DFT results

r2SCAN+rVV10 gives a (10-1)-oriented NaH2AsO4·H2O surface (No. 11) (outermost layer O, subsurface H and H) a surface energy of 0.35 J/m2.
r²SCAN gives the (110) surface of Mn5Ga6 (C2/m) a surface energy of 1.27 J/m2.
r²SCAN gives a (011)-oriented Fe2HfSi2 surface (No. 57) a surface energy of 1.85 J/m2.
r²SCAN predicts that a (114)-oriented BeCr3SiB4 surface (No. 44) has a surface energy of 2.32 J/m2.
r2SCAN+rVV10 predicts that a (210)-oriented S2O5F2 surface (No. 114) has a surface energy of 0.12 J/m2.
GGA-PBEsol gives a (10-11)-oriented NbS surface (No. 187) a surface energy of 1.29 J/m2.
r²SCAN gives a (100)-oriented Ti2CoS4 surface (No. 12) (outermost layer a half layer of Co, subsurface 2 S) a surface energy of 0.66 J/m2.
GGA-PBEsol gives a (11-20)-oriented CaBa4Te5 surface (No. 166) (film 9.6 angstroms in thickness) a surface energy of 0.54 J/m2.
r2SCAN+rVV10 predicts that a (001)-oriented SnPrNaSe3 surface (No. 5) has a surface energy of 0.46 J/m2.
r²SCAN predicts that a (111)-oriented B20 OsSi surface (remark: may be polar) has a surface energy of 2.54 J/m2.
r²SCAN predicts that the (10-1) surface of BaPbSi2O6 (P21) has a surface energy of 0.62 J/m2.
r²SCAN gives a (211)-oriented AlZnAu4Sc2 surface (No. 123) (remark: perhaps lowered by a distortion) a surface energy of 1.26 J/m2.